crystal & space group & method & result \\
\hline
BiAsO$_4$ & C2/c & DFT-r2SCAN & conventional cell volume (24 atoms) 273.1 Å³ \\
Hf$_3$TiO$_8$ (hafnium titanium oxide) & I$\bar{4}$2m & DFT-r2SCAN & conventional cell volume 261.4 Å³; number of formula units Z 2 \\
CdTe & I4/m & r²SCAN+rVV10 & conventional cell volume (Z = 8) 653.3 Å³ \\
Zr-Co-Ga compound ZrCoGa$_2$ & Cmcm & DFT-r2SCAN & conventional cell volume 243.0 Å³; number of atoms in the cell 16; volume per atom 15.19 Å³ \\
Rh-Tl compound RhTl & Pm$\bar{3}$m & r²SCAN+rVV10 & conventional cell volume (2 atoms) 35.04 Å³ \\
Tl$_2$Se (thallium selenide) & P$\bar{3}$m1 & r²SCAN+rVV10 & conventional cell volume (3 atoms) 94.47 Å³ \\
FeSc2TaS6 & P31m & r²SCAN+rVV10 & conventional cell volume 195.7 Å³; number of atoms in the cell 10 \\
Co$_3$SeSn$_2$Te & R3m & DFT-PBEsol & conventional cell volume (hexagonal axes) 355.5 Å³; number of atoms in the cell 21 \\
cubic CsGeCl$_3$ & - & DFT-PBEsol & conventional cell volume 141.5 Å³; number of atoms in the cell 5 \\
Ba-Pt-Zn compound Ba$_2$Pt$_3$Zn$_5$ & Ibam & DFT-r2SCAN & conventional cell volume (40 atoms) 841.6 Å³; volume per atom 21.04 Å³ \\
In-Ga compound InGa & Pm$\bar{3}$m & DFT-PBEsol & conventional cell volume 43.94 Å³; number of atoms in the cell 2 \\
Ta-W-Mo compound Ta$_2$W$_3$Mo$_4$ & P$\bar{3}$m1 & DFT-HSE06 & conventional cell volume (9 atoms) 144.1 Å³; volume per atom 16.01 Å³ \\
Sn$_2$P$_2$Se$_6$ & P2$_1$/c & DFT-r2SCAN & conventional cell volume (20 atoms) 539.2 Å³ \\
In$_2$GaAlSe$_6$ (indium gallium aluminum selenide) & P$\bar{6}$m2 & SevenNet-l3i5 (machine-learned potential) & conventional cell volume 256.1 Å³; number of atoms in the cell 10 \\
WTiSiC$_3$ & P3m1 & DFT-r2SCAN & conventional cell volume (6 atoms) 72.57 Å³ \\
Ta-Pt compound TaPt & Cmcm & DFT-HSE06 & conventional cell volume (8 atoms) 132.3 Å³; volume per atom 16.54 Å³ \\
KLiSnBr$_6$ (potassium lithium tin bromide) & P$\bar{3}$1c & r²SCAN+rVV10 & conventional cell volume (18 atoms) 574.9 Å³ \\
TlCdInI$_6$ (thallium cadmium indium iodide) & P312 & r²SCAN+rVV10 & conventional cell volume 370.8 Å³; number of formula units Z 1 \\
Heusler Pd$_2$HfAl & - & vdW-DF2 & conventional cell volume (16 atoms) 283.0 Å³ \\
Sr$_2$Bi$_2$S$_7$ (strontium bismuth sulfide) & Imma & DFT-PBEsol & conventional cell volume (44 atoms) 1136 Å³; volume per atom 25.81 Å³ \\
FePdAs$_2$Se$_2$ & P2$_1$ & DFT-PBEsol & conventional cell volume (12 atoms) 200.2 Å³; volume per atom 16.69 Å³ \\
Bi$_2$FeAlO$_6$ (bismuth iron aluminum oxide) & P4/mmm & SevenNet-0 (machine-learned potential) & conventional cell volume 116.4 Å³; number of atoms in the cell 10; volume per atom 11.64 Å³ \\
perovskite ThTaN$_3$ & - & r²SCAN+rVV10 & conventional cell volume 65.75 Å³; number of formula units Z 1 \\
BaSr$_4$N$_2$Se$_2$ & C2/m & DFT-HSE06 & conventional cell volume 491.9 Å³; number of formula units Z 2; volume per atom 27.33 Å³ \\
Mg5AgAuZn5 & Pm & DFT-PBEsol & conventional cell volume (Z = 1) 211.7 Å³ \\
Ag-Sn compound Ag$_4$Sn & R$\bar{3}$m & DFT-HSE06 & conventional cell volume (hexagonal axes, 15 atoms) 292.2 Å³ \\
Te$_2$PtS$_6$ & C2/m & HSE06+D3 & conventional cell volume (18 atoms) 439.5 Å³ \\
Na$_3$MnCPO$_7$ & P2$_1$/m & PET-OMat-S (machine-learned potential) & conventional cell volume (Z = 2) 324.6 Å³ \\
SrVGeO$_5$ & C2/c & PBE+U & conventional cell volume (Z = 4) 417.3 Å³ \\
CuCdAuSiTe$_4$ & Pc & HSE06+D3 & conventional cell volume (Z = 2) 446.6 Å³ \\
B1 LaTe & - & r²SCAN+D4 & conventional cell volume 271.2 Å³; number of formula units Z 4; volume per atom 33.90 Å³ \\
La2O & P4/mmm & MACE-MPA-0 (machine-learned potential) & conventional cell volume (Z = 1) 67.80 Å³ \\